film of bcc Li(110) on hexagonal AlN(101̄0) | r2SCAN+rVV10 (remark: this method failed a lab check: work of separation) | ideal work of separation 1.57 J m-2